Eu4AsSe3 (I4/mmm)
functional: hybrid DFT (HSE06)
calculated energy gap for one spin direction: 1.77 eV

RbMn5Se8 (C2/m, monoclinic)
functional: hybrid DFT (HSE06)
calculated energy gap for one spin direction: 2.20 eV